First-principles data

Task: estimate the r²SCAN+rVV10 result for Bi<sub>2</sub>GaSnTe<sub>6</sub> in P-3m1.
Answer: conventional cell volume 2021 Å³ and number of formula units Z 6

Q: What does r²SCAN+U give for Na2PbNpBr8 in P2/m?
A: The conventional cell volume (Z = 1) is 415.6 Å³.

Q: What does SCAN+rVV10 give for MgCd<sub>2</sub>ZnTe<sub>3</sub>S in Cm?
A: The conventional cell volume (16 atoms) is 475.5 Å³.

Q: What does r2SCAN give for Cs<sub>3</sub>K<sub>2</sub>AuBi<sub>2</sub> in R-3m?
A: The conventional cell volume (hexagonal axes) is 1040 Å³, the number of formula units Z is 3 and the volume per atom is 43.35 Å³.

Task: estimate the r²SCANh result for Hf<sub>2</sub>N<sub>2</sub>Po in Immm.
Answer: conventional cell volume (Z = 2) 197.1 Å³ and volume per atom 19.71 Å³

Task: estimate the r2SCAN result for BiSbO<sub>3</sub> in P2<sub>1</sub>/c.
Answer: conventional cell volume 334.8 Å³ and number of formula units Z 4

Q: What does r2SCAN give for Si4C2ON2 in Pnma?
A: The conventional cell volume (36 atoms) is 401.8 Å³.

Task: estimate the r2SCAN result for brookite TiO2 in Pbca.
Answer: conventional cell volume 258.5 Å³ and number of formula units Z 8

Task: estimate the r2SCAN result for Cu<sub>2</sub>PtNiAl<sub>4</sub> in P4/mmm.
Answer: conventional cell volume 103.7 Å³ and number of atoms in the cell 8

Task: estimate the PET-OMat-S (machine-learned potential) result for Ti<sub>4</sub>CoNi<sub>3</sub>Si<sub>4</sub> in Pm.
Answer: conventional cell volume 157.7 Å³ and number of atoms in the cell 12

Task: estimate the r2SCAN result for C15b Laves phase MgCu<sub>4</sub>Sn.
Answer: conventional cell volume (Z = 4) 340.8 Å³

Q: What does r²SCAN+U give for CoAl3O6 in R3?
A: The conventional cell volume (hexagonal axes, 30 atoms) is 255.6 Å³ and the volume per atom is 8.520 Å³.

Q: What does PBEsol give for ZrTiTa<sub>2</sub>Si<sub>2</sub> in I4mm (remark: doubtful: it relaxed to a cell whose proportions differ from the given one's by over 8%)?
A: The conventional cell volume (12 atoms) is 204.3 Å³.

Task: estimate the PET-OMat-S+D3(BJ) (machine-learned potential) result for wurtzite InSb in P6<sub>3</sub>mc.
Answer: conventional cell volume (Z = 2) 140.5 Å³

Task: estimate the r2SCAN result for TlMo<sub>6</sub>Se<sub>8</sub> in R-3.
Answer: conventional cell volume (hexagonal axes) 1002 Å³ and number of atoms in the cell 45

Task: estimate the PBE result for In<sub>2</sub>GaPSb<sub>2</sub> in C2/m.
Answer: conventional cell volume 648.8 Å³ and number of atoms in the cell 24